Computed values

When rhombohedral CaCoFe7O24Sr7 in R3m, no. 160 is calculated with r²SCAN+U, the convex hull distance ΔE_hull is 21 meV atom⁻¹, the N(EF) is 0.11 per eV per atom, the bare electronic specific heat coefficient γ is 10.4 mJ/(mol K²) and the volumetric mass density is 5.48 g/cc.
We ran r2SCAN meta-GGA on orthorhombic Mg-Hf-Zn compound Mg2HfZn6 in Immm, no. 71 and found that its convex hull distance ΔE_hull is 113 meV atom⁻¹, its atomisation energy per atom is 2.17 eV per atom, its N(EF) is 0.33 per eV per atom, its bare electronic specific heat coefficient γ is 7.02 mJ/(mol K²), its volumetric mass density is 6.96 g/cc and its energy of formation including the spin-orbit interaction is -0.101 eV per atom.
When SrAgAl2Si in Imm2 is calculated with r2SCAN meta-GGA, the convex hull distance ΔE_hull is 37 meV atom⁻¹, the atomisation energy per atom is 3.64 eV per atom, the N(EF) is 0.22 per eV per atom, the bare electronic specific heat coefficient γ is 2.60 mJ/(mol K²) and the volumetric mass density is 4.43 g/cc.
We ran r²SCAN+rVV10 on Rb2Np2PuSe6 in C2/m and found that its convex hull distance ΔE_hull is 7 meV atom⁻¹, its atomisation energy per atom is 4.61 eV per atom, its N(EF) is 0.25 per eV per atom, its bare electronic specific heat coefficient γ is 6.6 mJ/(mol K²) and its volumetric mass density is 6.09 g/cc.
We ran r2SCAN meta-GGA on YSc3Ir2 in Pmc21 and found that its convex hull distance ΔE_hull is 22 meV atom⁻¹, its atomisation energy per atom is 5.90 eV per atom, its N(EF) is 0.99 per eV per atom, its bare electronic specific heat coefficient γ is 13.98 mJ/(mol K²), its volumetric mass density is 8.04 g/cc and its energy of formation including the spin-orbit interaction is -0.824 eV per atom.
We ran r2SCAN meta-GGA on tetragonal Mg-Ag-Ga compound MgAg12Ga3 in P4/mmm, no. 123 and found that its convex hull distance ΔE_hull is 29 meV atom⁻¹, its atomisation energy per atom is 2.81 eV per atom, its N(EF) is 0.31 per eV per atom, its bare electronic specific heat coefficient γ is 11.7 mJ/(mol K²) and its volumetric mass density is 9.29 g/cc.
When orthorhombic Rh-Pt-In compound RhPt3In2 in Pmc21, no. 26 is calculated with r2SCAN meta-GGA, the convex hull distance ΔE_hull is 66 meV atom⁻¹, the atomisation energy per atom is 4.97 eV per atom, the N(EF) is 0.58 per eV per atom, the bare electronic specific heat coefficient γ is 8.16 mJ/(mol K²), the volumetric mass density is 15.45 g/cc and the energy of formation including the spin-orbit interaction is -0.392 eV per atom.
We ran r2SCAN meta-GGA on monoclinic GeOsSiY in P21/m, no. 11 and found that its convex hull distance ΔE_hull is 0.0 meV atom⁻¹, its atomisation energy per atom is 5.97 eV per atom, its N(EF) is 0.31 per eV per atom, its bare electronic specific heat coefficient γ is 2.92 mJ/(mol K²), its volumetric mass density is 8.51 g/cc and its energy of formation including the spin-orbit interaction is -0.760 eV per atom.
When V2MnRh3 in Cmmm is calculated with r2SCAN meta-GGA, the convex hull distance ΔE_hull is 13 meV atom⁻¹, the atomisation energy per atom is 5.26 eV per atom, the N(EF) is 0.64 per eV per atom, the bare electronic specific heat coefficient γ is 9.06 mJ/(mol K²) and the volumetric mass density is 9.46 g/cc.
We ran r2SCAN meta-GGA on monoclinic Y-Rh-In compound YRh2In2 in P21/m, no. 11 and found that its convex hull distance ΔE_hull is 95 meV atom⁻¹, its atomisation energy per atom is 4.59 eV per atom, its N(EF) is 0.56 per eV per atom, its bare electronic specific heat coefficient γ is 6.60 mJ/(mol K²) and its volumetric mass density is 8.49 g/cc.
We ran r2SCAN meta-GGA on rhombohedral Nd-Zn compound Nd2Zn17 in R-3m, no. 166 and found that its convex hull distance ΔE_hull is 0.0 meV atom⁻¹, its N(EF) is 0.20 per eV per atom, its bare electronic specific heat coefficient γ is 9.1 mJ/(mol K²) and its volumetric mass density is 7.71 g/cc.
We ran r2SCAN meta-GGA on orthorhombic La-Au-Zn compound La2AuZn3 in Pmm2, no. 25 and found that its convex hull distance ΔE_hull is 15 meV atom⁻¹, its atomisation energy per atom is 3.16 eV per atom, its N(EF) is 0.83 per eV per atom, its bare electronic specific heat coefficient γ is 11.70 mJ/(mol K²), its volumetric mass density is 8.03 g/cc and its energy of formation including the spin-orbit interaction is -0.562 eV per atom.
We ran r2SCAN meta-GGA on monoclinic Ti-Ta-Nb compound Ti8TaNb2 in C2/m, no. 12 and found that its convex hull distance ΔE_hull is 77 meV atom⁻¹, its atomisation energy per atom is 5.22 eV per atom, its N(EF) is 1.19 per eV per atom, its bare electronic specific heat coefficient γ is 30.8 mJ/(mol K²), its volumetric mass density is 6.45 g/cc and its energy of formation including the spin-orbit interaction is 0.074 eV per atom.
When tetragonal Sr-Ru-Ir-Sn compound SrRuIrSn2 in P4/nmm, no. 129 is calculated with r2SCAN meta-GGA, the convex hull distance ΔE_hull is 92 meV atom⁻¹, the atomisation energy per atom is 4.74 eV per atom, the N(EF) is 0.63 per eV per atom, the bare electronic specific heat coefficient γ is 7.40 mJ/(mol K²), the volumetric mass density is 9.16 g/cc and the energy of formation including the spin-orbit interaction is -0.383 eV per atom.
We ran r2SCAN meta-GGA on hexagonal gadolinium zinc germanide (Gd2Zn6Ge3) in P-62m, no. 189 and found that its convex hull distance ΔE_hull is 0.0 meV atom⁻¹, its atomisation energy per atom is 3.03 eV per atom, its N(EF) is 0.14 per eV per atom, its bare electronic specific heat coefficient γ is 3.6 mJ/(mol K²) and its volumetric mass density is 7.76 g/cc.
When monoclinic lutetium chromium carbide (Lu2Cr2C3) in C2/m, no. 12 is calculated with r2SCAN meta-GGA, the convex hull distance ΔE_hull is 0.0 meV atom⁻¹, the atomisation energy per atom is 5.87 eV per atom, the N(EF) is 0.35 per eV per atom, the bare electronic specific heat coefficient γ is 5.81 mJ/(mol K²) and the volumetric mass density is 9.15 g/cc.